## C15 Zn₂Zr (Fd3̄m)
BEEF-vdW results
unit cell volume (Z = 8): 410.4 Å³